First-principles data

crystal  space group  case  theory  result
Mn5Co6Sb  Immm, No. 71  -  r²SCAN+SOC  spin contribution to the magnetization 1.77 T
(VO)2P2O7  Pbcn  neutral P vacancy, P-rich  r²SCAN+U  defect formation enthalpy ΔHf 8.91 eV
tetragonal Nd2MoO6  I41/acd, No. 142  temperature: 600 K  r²SCAN  κ_lat 1.9 W/mK; lattice thermal conductivity κl in the absence of isotopic disorder 1.9 W/mK; κ_lat (grain size 100 nm) 1.8 W/mK; phononic thermal diffusivity 0.72 mm²/s; isochoric volumetric heat capacity 2.69 MJ/(m³ K); heat-capacity-weighted anharmonic phonon linewidth as a percentage of frequency 6.4
Ni4Pd5  I4/mmm, No. 139  -  r²SCAN+SOC  Ni orbital moment for magnetization along the c axis 0.065 Bohr magnetons; mL(Ni) with spins along the a direction 0.065 Bohr magnetons